Calculated properties

| formula | space group | case | method | remark | result |
|---|---|---|---|---|---|
| VWGe2Si2 | C2/m | - | PBEsol | - | resistivity at 300 K 16.0 μΩ cm |
| TiCoSi | Pnma | - | LDA | - | density of states within about 0.4 eV of the Fermi level 0.744 states/eV per atom |
| Ni2AgAl3 | P4/mmm | - | r2SCAN | - | wavelength (dip in reflectance) 540 nm; reflectance (dip in reflectance) 47 % |
| CuGa2SeS3 | P1 | - | r2SCAN | - | electrons per atom (filled shells, Cu 3d) 9.5; band centre from the Fermi level (filled shells, Cu 3d) -2.20 eV; electrons per atom (filled shells, Ga 4s) 1.0; band centre from the Fermi level (filled shells, Ga 4s) -7.63 eV; electrons per atom (filled shells, Ga 4p) 1.7; electrons per atom (filled shells, Se 4p) 4.4 |
| BaAlBrCl4 | C2/m | - | r2SCAN+rVV10 | - | electron mass (along b) 0.44 m_e; electron mass (at 5° from the normal to the ab plane) 0.57 m_e; electron mass (at 5° from a) 0.65 m_e |
| tetragonal ZrO2 | - | Ge atom occupying a Zr lattice site | r2SCAN with HSE06 band edges | further charges may be stable | unpaired electrons (charge +4) 0.00; unpaired electrons (charge +3) 1; unpaired electrons (charge 0) 0.00; unpaired electrons (charge -2) 0.00 |
| CoCuSb | P4/nmm | - | r2SCAN | - | interband ε2 (0.5 eV) 33; interband ε2 (0.75 eV) 29; interband ε2 (1 eV) 31; interband ε2 (1.25 eV) 19; interband ε2 (1.5 eV) 18; interband ε2 (2 eV) 15 |
| Mg2SiO4 | Fddd | - | r2SCAN | - | elastic constant (C44) 37.0 GPa; elastic constant (C55) 91.1 GPa; elastic constant (C66) 61.8 GPa |
| C16H10 | P21/c | - | r2SCAN+rVV10 | - | bulk modulus 10 GPa |
| beta-Mn-type Mo3Al2C | - | - | r2SCAN | - | mean Bader basin volume (Mo) 16.2 Å³; mean Bader basin volume (Al) 11.2 Å³; mean Bader basin volume (C) 9.6 Å³ |
| TiVO4 | C2/m | - | r2SCAN+U | - | mean Bader basin volume (Ti) 6.9 Å³; mean Bader basin volume (V) 7.2 Å³; mean Bader basin volume (O) 13.8 Å³ |
| a-HfO2–ZrO2–Al2O3 (43.8 mol% HfO2, 43.8 mol% ZrO2, 12.4 mol% Al2O3) | - | - | r2SCAN+rVV10 | a learned potential made the glass | density 6.622 g/cm³; Young's modulus 140 GPa; mean coordination of the cations 6.03; mean bond length 2.065 Å; formation energy -3.59 eV/atom |
| TiRu6Ge6 | P6/mmm | on the lattice of TiCo6Ge6 | HSE06 | - | density of states within about 0.4 eV of the Fermi level 0.377 states/eV per atom; spin polarisation near the Fermi level -2.92 %; largest spin moment on one atom 0.741 μB |
| Ta2Ru5Co | P4/mmm | -1.5% biaxial strain in the (100) plane | r2SCAN | - | volume 14.0 Å³ per atom |
| Sc4CoIr2 | R-3m | - | r2SCAN | - | sizes of spin moments (with spin-orbit coupling, Co) 1.26 μB |
| YZrTe4 | P2/m | - | r2SCAN+rVV10 | - | states at Fermi level with spin-orbit coupling 0.39 per eV per atom |